zinc-blende MnSe (F-43m) was studied in DFT-r2SCAN, where its mean Bader charge (Mn) equals 1.13 e and its mean Bader charge (Se) equals -1.13 e.
CoWAs₂ (P6₃/mmc) was studied in DFT-r2SCAN, where its formation energy equals -0.10 eV/atom.
Within DFT-r2SCAN, LiAg₂₄Ca₇F₄₈ (Cm) is found to have a calculated band gap of 0.20 eV.
Within r2SCAN+rVV10, Pnma Ni2Si(101) on P63/mmc SrCuAs(11-20) is found to have a shortest distance across of 2.31 Å and an interface dipole of 1.65 eV.
Within DFT-r2SCAN, Zn₃P₂S₈ (P4̄n2) is found to have a strongest infrared line of 539 cm-1, a strongest infrared line's intensity of 972 km/mol, a total infrared intensity of 4254 km/mol and a highest polar longitudinal frequency of 629 cm-1.
Within r2SCAN+rVV10 with HSE06 band edges, a H interstitial defect (Hᵢ) in AgAuTeSe₃ (P2₁/m) is found to have a transition level above valence band (+1/0) of 0.20 eV and a transition level below conduction band (+1/0) of 0.02 eV.
Within DFT-r2SCAN, cesium hexafluoroantimonate (R3̄) is found to have a quadrupole coupling size (Sb) of 17.5 MHz, a highest NQR line (Sb) of 5.25 MHz, a field gradient Vzz (F) of 15.3 ×10²¹ V/m² and a field gradient's asymmetry (F) of 0.06.
Within r2SCAN + SOC, electron transport in Ba(NH₃)(BH₄)₂ (Pnma) is found to have a highest power factor over relaxation time (300 K) of 14 ×10¹⁰ W/(m K² s) and a highest power factor over relaxation time (900 K) of 18 ×10¹⁰ W/(m K² s).
TaNb₆W₃ (P2₁/m) was studied in DFT-r2SCAN, where its electrons per atom (filled shells, Ta 5d) equals 3.9, its band centre from the Fermi level (filled shells, Ta 5d) equals -1.71 eV, its electrons per atom (filled shells, Nb 4d) equals 4.3, its band centre from the Fermi level (filled shells, Nb 4d) equals -1.90 eV, its electrons per atom (filled shells, W 5d) equals 4.9 and its band centre from the Fermi level (filled shells, W 5d) equals -1.95 eV.
Within DFT-r2SCAN, Ba₂ZnSi₂O₇ (C2/c) is found to have a shear modulus of 36 GPa and a Young's modulus of 95 GPa.
LaMnFeP2 (I-4m2) was studied in DFT-r2SCAN, where its band centre from the Fermi level (filled shells, Fe 3d) equals -2.63 eV, its electrons per atom (filled shells, P 3p) equals 3.9 and its band centre from the Fermi level (filled shells, P 3p) equals -3.92 eV.
MgHg2ZnSe4 (Aem2) was studied in DFT-PBEsol, where its electron effective mass equals 0.04 m_e.